PBE predicts that Ti3SnV2S4 (P-6m2, hexagonal) has a volume of the conventional unit cell of 153.6 Å³ and a number of formula units Z of 1.
r2SCAN+D4 predicts that Ag2ClI (P4mm) has a volume of the unit cell of 103.5 Å³ and a number of formula units Z of 1.
r2SCAN+D4 gives InAl3B2Sb6 (P3m1, trigonal) a unit cell volume of 313.5 Å³ and a number of formula units Z of 1.
r²SCAN predicts that HfZrIn6 (P4/nmm, tetragonal) has a unit cell volume of 354.7 Å³, a number of atoms in the cell of 16 and a volume per atom of 22.17 Å³.
HSE06 gives Mg2CoAl (P63/mmc, hexagonal) a unit-cell volume (8 atoms) of 130.6 Å³.
r2SCAN+rVV10 gives SrPtPdO6 (P312, trigonal) a cell volume V (Z = 1) of 123.8 Å³.
PBE predicts that Zn2CdHgS4 (P-42m, tetragonal) has a cell volume of 184.8 Å³, a number of formula units Z of 1 and a volume per atom of 23.10 Å³.
r²SCAN predicts that OsIF5 (C2/m) has a conventional cell volume of 538.4 Å³ and a number of atoms in the cell of 28.
HSE06 predicts that NbPt4 (I4/m) has a cell volume V of 154.4 Å³ and a number of formula units Z of 2.
r²SCAN predicts that Ti3Co2RuSi3 (Amm2, orthorhombic) has a cell volume V (Z = 2) of 238.2 Å³ and a volume per atom of 13.23 Å³.
r²SCAN predicts that Ti2NbMo2ReRu (Pnma, orthorhombic) has a unit cell volume of 432.9 Å³ and a number of formula units Z of 4.
r2SCAN+U gives Sc2WO6 (Pbcn, orthorhombic) a volume of the conventional unit cell (36 atoms) of 415.4 Å³.
PET-OMat-S (machine-learned potential) gives Pt5Pb3 (Cmmm, orthorhombic) (remark: doubtful: it relaxed to a cell whose proportions differ from the given one's by over 8%) a unit cell volume of 310.7 Å³, a number of formula units Z of 2 and a volume per atom of 19.42 Å³.
MACE-MPA-0 (machine-learned potential) gives BaTaO3 (Pm-3m, cubic) a unit cell volume (5 atoms) of 70.66 Å³.
r²SCAN predicts that GeSiS4 (I-4, tetragonal) has a conventional cell volume of 278.2 Å³ and a number of atoms in the cell of 12.
r²SCAN gives ZrGaAl6 (Cmmm, orthorhombic) a unit-cell volume (16 atoms) of 271.2 Å³.
r²SCAN gives HfZrO4 (hafnium zirconate) (Pmn21, orthorhombic) a unit cell volume of 119.4 Å³, a number of atoms in the cell of 12 and a volume per atom of 9.949 Å³.
PBE predicts that zinc-blende ZnTe has a unit cell volume of 236.0 Å³ and a number of formula units Z of 4.
r2SCANh predicts that beta-lead difluoride has a unit-cell volume (Z = 4) of 206.8 Å³.
r²SCAN gives cubic perovskite ThTaN3 a cell volume V of 66.15 Å³ and a number of atoms in the cell of 5.
r²SCAN predicts that Ta2Ti2GeSi (P4mm) has a cell volume V (6 atoms) of 94.91 Å³.
LDA gives PdSb2 (palladium diantimonide) (Pa-3, cubic) a unit cell volume of 262.4 Å³, a number of atoms in the cell of 12 and a volume per atom of 21.86 Å³.
rVV10 gives HfMoSe3Te (P3m1, trigonal) a unit cell volume of 148.1 Å³, a number of formula units Z of 1 and a volume per atom of 24.68 Å³.
r²SCAN gives Ni9Cd3CN2 (P-3m1, trigonal) a conventional cell volume (Z = 1) of 167.1 Å³.